Calculated properties

Calculations on monoclinic ordered CaHf₀.₅Zr₀.₅Sb₂ in P2/m, monoclinic with r2SCAN+rVV10 (remark: metallic, and in good metals electrons carry most of the heat) yield a Pugh's ductility index (B/G) of 1.72, a longitudinal sound velocity v_L of 4.17 km/s, a transverse wave speed c_T of 2.39 km/s, an average sound velocity of 2.65 km/s, a Debye temperature of 261 K and a glass limit of κ_lat of 0.54 W/m·K.